DFT results

HSEsol predicts that In16SnGe7Te32 in I-4 has a volume of the unit cell of 3950 Å³ and a number of atoms in the cell of 112. PBE+D4 gives GaBNP in P-6m2 a volume of the unit cell of 58.17 Å³ and a number of formula units Z of 1. DFT-r2SCAN gives Hf11Ge5O32 in P-4 a volume of the unit cell (Z = 1) of 514.1 Å³. DFT-PBEsol gives intermetallic MoRh in P4/mmm a volume of the unit cell (Z = 1) of 28.51 Å³.